formula  space group  case  functional  remark  result
Mo3Nb  P4/mmm  -  PET-OMAD-S (machine-learned potential)  -  lowest q = 0 optical phonon frequency ν_opt (minus sign if imaginary) 140.6 cm⁻¹; average linear CTE at 300 K 5.498 ×10⁻⁶ K⁻¹; α⊥c(300 K) 5.671 ×10⁻⁶ K⁻¹; CTE ∥ c at 300 K 5.152 ×10⁻⁶ K⁻¹; average Grüneisen parameter at 300 K 1.558; isobaric heat capacity at 300 K 93.64 J/(mol K)
Fe3VTi4  P4/mmm  -  DFT-r2SCAN  -  energy above hull (E_hull) 14 meV atom⁻¹; atomisation energy per atom 4.84 eV per atom; DOS(EF) 0.53 per eV per atom; unrenormalised electronic heat capacity coefficient 10.00 mJ/(mol K²); theoretical density 6.33 g cm⁻³
HoAsS  Pnma  -  DFT-r2SCAN  -  Cv(50 K) 20.7 J/(mol K); Cv(100 K) 46.5 J/(mol K); Cv(200 K) 65.1 J/(mol K); Cv(298 K) 70.2 J/(mol K); Cv(600 K) 73.5 J/(mol K); Cv(1000 K) 74.4 J/(mol K)
a-Al0.71Si0.15Ca0.14O1.505  -  -  r²SCAN+rVV10  a learned potential made the glass  phonon entropy at 300 K 1.73 k_B per atom; vibrational zero-point energy 90.0 meV atom⁻¹
CrTiN  P4/nmm  (100) facet, slab thickness = 5.9 Å  PBEsol+DMFT  -  electronic heat capacity coefficient 20.025 mJ/(mol K²)
AuAsSe  P1  -  DFT-r2SCAN  -  energy above hull (E_hull) 107 meV atom⁻¹; atomisation energy per atom 2.96 eV per atom; DOS(EF) 0.22 per eV per atom; unrenormalised electronic heat capacity coefficient 1.53 mJ/(mol K²); theoretical density 8.57 g cm⁻³; energy of formation including the spin-orbit interaction -0.022 eV per atom
amorphous Si58B32P10 oxide  -  -  r²SCAN+rVV10  a learned potential made the glass; the cells have voids  phonon entropy at 300 K 1.70 k_B per atom; vibrational zero-point energy 112 meV atom⁻¹
Ti–Ca amorphous alloy (60 at.% Ti and 40 at.% Ca)  -  -  DFT-r2SCAN  a learned potential made the glass; the alloy has partly unmixed  Fermi-level density of states 1.2 per eV per atom; γ_band 3.4 ×10⁻⁴ k_B/K per atom